DFT (r2SCAN) predicts that trigonal Ga6Hf10C [#162] has a minimum hafnium–carbon bond distance d_min of 2.31 angstrom and a minimum hafnium–gallium bond distance d_min of 2.76 angstrom. r2SCAN+U gives hexagonal NbCr3Li2O8 [#186] a minimum lithium–oxygen bond distance d_min of 1.76 angstrom, a minimum chromium–oxygen bond distance d_min of 1.94 angstrom and a minimum niobium–oxygen bond distance d_min of 1.95 angstrom.